We ran r2SCAN on CaIn7Sn (Fmm2) and found that its ΔHf is -0.2 eV/atom. We ran r2SCAN+U+rVV10 on MnF6 (P-1) and found that its ΔHf is -1.6 eV/atom. When Cu3TaTe2S2 (Cmm2) is calculated with r2SCAN, the ΔHf is -0.5 eV/atom. We ran r2SCAN on LiMnB4 (P6/mmm) and found that its ΔHf is -0.2 eV/atom. We ran HSE06 on LiCdO (P-3m1) and found that its ΔHf is -1.2 eV/atom. We ran PBE on Cs2AuSb (Fm-3m) and found that its ΔHf is 0.0 eV/atom. We ran rev-vdW-DF2 on Na3HO (R3c) and found that its ΔHf is -0.9 eV/atom. When KNbSe2 (P63/mmc) is calculated with r2SCAN+rVV10, the ΔHf is -1.2 eV/atom. We ran r2SCAN on MgAgSb (Cmcm) and found that its ΔHf is -0.2 eV/atom. When NbO2 (I41/a) is measured, the formation enthalpy is -799.3 kJ/mol (298 K). When NbO2 (Pbcn) is calculated with PBEsol, the ΔHf is -2.6 eV/atom. When Tl2CaS2 (P-3m1) is calculated with r2SCAN, the ΔHf is -1.2 eV/atom. We ran LDA on Ag2AlInTe4 (I-4) and found that its ΔHf is -0.2 eV/atom.